Computed values

- P2TaV (space group Imm2): PBEsol+DMFT electronic specific-heat coefficient γ 1.380 mJ/(mol K²)
- C4Ta2WZr, (11-20)-oriented film, ~8 Å thick, outermost Ta replaced by Nb: PBEsol+DMFT electronic specific-heat coefficient γ 8.040 mJ/(mol K²)